Simulation summary

r2SCAN run on CaPdVO5 (P-1, no. 2), at 300 K finished: lattice thermal conductivity along the a axis within a single 100 nm grain = 2.6 W m⁻¹ K⁻¹, intragranular κ_lat along the b axis (grain size 100 nm) = 2.3 W m⁻¹ K⁻¹, κL ∥ c (within one 100 nm grain) = 3.2 W m⁻¹ K⁻¹
r2SCAN run on Tm2ZnS4 (Pnma), at 600 K finished: lattice thermal conductivity along the a axis within a single 100 nm grain = 1.1 W m⁻¹ K⁻¹, intragranular κ_lat along the b axis (grain size 100 nm) = 1.5 W m⁻¹ K⁻¹, κL ∥ c (within one 100 nm grain) = 1.4 W m⁻¹ K⁻¹
r2SCAN+rVV10 run on SnP2Se6 (R3, no. 146), at 600 K finished: lattice thermal conductivity along the a axis within a single 100 nm grain = 1.1 W m⁻¹ K⁻¹, intragranular κ_lat along the b axis (grain size 100 nm) = 1.1 W m⁻¹ K⁻¹, κL ∥ c (within one 100 nm grain) = 0.33 W m⁻¹ K⁻¹
r2SCAN run on Ag2CdO4 (I4_1/a, no. 88), at 600 K finished: lattice thermal conductivity along the a axis within a single 100 nm grain = 2.6 W m⁻¹ K⁻¹, intragranular κ_lat along the b axis (grain size 100 nm) = 2.6 W m⁻¹ K⁻¹, κL ∥ c (within one 100 nm grain) = 2.8 W m⁻¹ K⁻¹